DFT results

rhombohedral lanthanum aluminate (space group R-3c) by PBE -> volume of the conventional unit cell (hexagonal axes) 336.4 Å³, number of formula units Z 6, volume per atom 11.21 Å³
Pb3SnS4 (space group Amm2) by LDA -> volume of the conventional unit cell 386.8 Å³, number of formula units Z 2
Cu2Ga2TaSe5 (space group Pm) by r2SCAN+rVV10 -> volume of the conventional unit cell (Z = 4) 862.0 Å³, volume per atom 21.55 Å³
K4Ti3Cl10 (space group P2_1/c) by r2SCAN+U -> volume of the conventional unit cell 931.3 Å³, number of atoms in the cell 34
Sc3Fe4Ge4 (space group Immm) by r2SCAN -> volume of the conventional unit cell 349.6 Å³, number of formula units Z 2, volume per atom 15.89 Å³
ordered In0.5Al0.5P (space group P-4m2) by r2SCANh -> volume of the conventional unit cell 91.32 Å³, number of atoms in the cell 4, volume per atom 22.83 Å³
CdHgSeTe (space group P3m1) by r2SCAN -> volume of the conventional unit cell 129.4 Å³, number of atoms in the cell 4
Ta4Ge3Sn (space group Pm) by r2SCAN -> volume of the conventional unit cell 152.3 Å³, number of formula units Z 1
NbCu (space group Cmcm) by r2SCAN -> volume of the conventional unit cell (8 atoms) 118.6 Å³, volume per atom 14.82 Å³
Sm3Ga4 (space group Immm) by r2SCAN -> volume of the conventional unit cell 333.6 Å³, number of atoms in the cell 14, volume per atom 23.83 Å³
Li3LuAs2 (space group C2/m) by PBEsol -> volume of the conventional unit cell 196.5 Å³, number of atoms in the cell 12
Hf2Ni3CuGa2 (space group P3m1) by PET-OMat-S (machine-learned potential) -> volume of the conventional unit cell (Z = 1) 117.1 Å³, volume per atom 14.63 Å³